Computed values

Formula, Space group, System, Method, Average surface formation energy [J/m²], Mean direction-averaged surface stress (tensile positive) [N/m]
intermetallic La5Ag4Zn(100) slab, P4/mmm, "Ag2Zn (out of Ag4Zn) termination above 5 La and, on the other side, 2 Ag (out of Ag4Zn) termination above 5 La", r²SCAN, 1.06, 0.6
intermetallic IrSn4(10-10) slab, P3_121, "2 Sn termination above Sn and, on the other side, Sn termination above Ir", r²SCAN, 0.90, 0.6
vanadium germanide (V5Ge), Cmmm, "(001) surface plane, V2Ge termination above 3 V and, on the other side, 3 V termination above V2Ge", r²SCAN, 2.22, 2.3
Cu2SnO3, Imm2, "(051) surface, ending in O over SnO and, on the other side, ending in CuO over Cu", r²SCAN, 0.44, 0.7
Co2ZrAl, Fm-3m, "(111) surface, ending in Co over Al and, on the other side, ending in Zr over Co", r²SCAN, 2.50, 3.1
intermetallic CeCu2Zn3(10-11) slab, P6/mmm, "Zn termination above Cu and, on the other side, Cu termination above CeZn2", r²SCAN, 1.40, 0.5
yttrium cobalt nickel silicide (YCoNiSi2), I-4m2, "(103) surface plane, Co termination above Si and, on the other side, Ni termination above Si", r²SCAN, 1.69, 0.4